compound  symmetry  case  theory  remark  result
orthorhombic Ca2GeN2  Cmce, orthorhombic  -  r2SCAN meta-GGA  -  absorptive part of the interband relative permittivity at 3 eV 2.5; absorptive part of the interband relative permittivity at 5 eV 6.1
rhombohedral Rb2Sn(IO3)6  R-3, rhombohedral  at 300 K  r2SCAN meta-GGA  -  50% thermal conductivity accumulation frequency at 100 nm grain size 39 cm-1; 90% thermal conductivity accumulation frequency at 100 nm grain size 181 cm-1
orthorhombic TiP2S6  Fdd2, orthorhombic  at 600 K  r2SCAN meta-GGA  -  κ_lat (a axis) 0.71 W/(m K); lattice thermal conductivity along [010] 1.5 W/(m K); lattice thermal conductivity along [001] 1.7 W/(m K)
tetragonal AgAlSiS4  I-4, tetragonal  -  r2SCAN meta-GGA  -  formation energy from the elements -0.86 eV per atom
rhombohedral CaCO3(21-34)/rhombohedral In6WO12(12-3-1) interface  -  -  r2SCAN+rVV10 with HSE06 band edges  -  valence band offset (CaCO3 relative to In6WO12) 0.53 eV; conduction band offset (CaCO3 relative to In6WO12) 3.94 eV
monoclinic Yb2WO6  P2/c, monoclinic  -  r2SCAN shifted to the HSE06 gap  -  nb(589 nm) 1.99; n (λ = 589 nm, E at 49° to a) 2.01; n(589 nm) at 34° from c 2.07
Hf3Ni3Bi4  I-43d  -  r2SCAN meta-GGA  -  EFG Vzz (Hf) 8.89 ×10²¹ V/m²; ηQ(Hf) 0.00; absolute value of eQV_zz/h at the hafnium nucleus 724 MHz; Hf NQR frequency ν_NQR (highest line) 155 MHz; EFG Vzz (Ni) 1.61 ×10²¹ V/m²; ηQ(Ni) 0.00
triclinic C8H16LiNO  P-1, triclinic  -  HSE06 hybrid DFT  -  computed minimum direct band gap 3.93 eV; bandgap calculated with spin–orbit coupling (SOC) 3.89 eV
melt-quenched amorphous IGTO (Sn:In:Ga = 47:40:13)  -  -  r2SCAN+rVV10  a learned potential made the glass  Cahill-Pohl minimum thermal conductivity at 300 K 0.94 W/(m K); Cahill-Pohl minimum thermal conductivity at high temperature 1.1 W/(m K); longitudinal sound velocity 5.18 km s⁻¹; transverse sound velocity vt 2.59 km s⁻¹
monoclinic Zr2PtGe  P21/m, monoclinic  -  r2SCAN meta-GGA  -  small-sphere absorption in water over the 400–700 nm range 15 μm²/μm³; small-sphere absorption in water over the 700–1350 nm range 6.5 μm²/μm³
hexagonal Ce7Ir3  P63mc, hexagonal  -  r2SCAN meta-GGA  -  magnetisation μ0M 0.087 T
tetragonal Fe5Ni  P4/mmm, tetragonal  -  r2SCAN meta-GGA  -  small-sphere absorption in water over the 400–700 nm range 15 μm²/μm³; small-sphere absorption in water over the 700–1350 nm range 5.8 μm²/μm³
tetragonal CsNaF2  P4/nmm, tetragonal  -  HSE06 hybrid DFT  -  computed bandgap energy 7.87 eV
rutile ZnF2  -  substitutional Nd impurity at the Zn site (Nd_Zn)  HSE06 hybrid DFT  4f levels left out  (1+/0) level relative to the valence band maximum 6.04 eV; (1+/0) level's depth below the conduction band minimum 0.11 eV
trigonal Sb2Se  P-3m1, trigonal  -  r2SCAN+rVV10  -  absorptive part of the interband relative permittivity at 3 eV 25; absorptive part of the interband relative permittivity at 5 eV 5.5
monoclinic Al7BN8  Cm, monoclinic  substitutional Hf impurity at the Al site (Hf_Al), site 4b at 0.34 0.24 0.17  DD-RSH-CAM  -  (1+/0) level relative to the valence band maximum 4.36 eV; (1+/0) level's depth below the conduction band minimum 1.61 eV; (0/1-) level relative to the valence band maximum 4.74 eV; (0/1-) level's depth below the conduction band minimum 1.22 eV; (1-/3-) level relative to the valence band maximum 5.64 eV; (1-/3-) level's depth below the conduction band minimum 0.32 eV
orthorhombic La6PtZn5  Cmmm, orthorhombic  -  r2SCAN meta-GGA  -  elastic stiffness C44 23.8 GPa; elastic stiffness C55 29.5 GPa; elastic stiffness C66 17.8 GPa
rhombohedral Li2ScIO6  R3, rhombohedral  substitutional Mg impurity at the Sc site (Mg_Sc)  r2SCAN with HSE06 band edges  further charges may be stable  0–0 transition energy for electron capture starting from charge state 0 3.31 eV; reorganisation energy λ for electron capture by a centre of charge 0 1.33 eV; ⟨ħω⟩ (e⁻ capture, initial q = 0) 65 meV; lower limit on the Huang–Rhys factor for electron capture by a center of charge 0 20.5; classical electron capture barrier for charge state 0 0.74 eV; luminescence peak if a centre of charge 0 captures an electron radiatively 1.98 eV
half-Heusler ZrPdPb  F-43m  -  r2SCAN meta-GGA  -  compression modulus 119 GPa
hexagonal Au2Pb3  P63/mmc, hexagonal  +1% biaxial strain in the (0001) plane  PET-MAD-S 1.6 (machine-learned potential)  -  volume 27.6 Å3/atom
A-type Nd2O3(0001)/monoclinic Ag2SiS3(10-1)  -  -  r2SCAN+rVV10  -  work of separation per unit area 0.38 J/m²; minimum atom–atom distance between film and substrate 2.22 Å; interfacial dipole energy 0.23 eV
orthorhombic La2B3C2  Cmmm, orthorhombic  -  r2SCAN meta-GGA  -  bare conduction-electron plasma energy Ep 4.26 eV; lowest bare plasma energy over all polarisations 3.67 eV; lowest plasmon frequency 13.34 eV; solar-weighted absorptance of an optically thick sample 53 %; visible light transmission (VLT) through a 10 nm film 39 %; width of the hyperbolic region 0.00 eV
rhombohedral Y4Ir2Au  R-3m, rhombohedral  -  r2SCAN meta-GGA  -  density of states at the Fermi energy including spin-orbit interaction 0.49 per eV per atom
Hf2TiNbN  P4/mmm  -  r2SCAN meta-GGA  -  reflectance at 450 nm 49 %; reflectance at 550 nm 54 %; reflectance at 633 nm 53 %; reflectance at 650 nm 54 %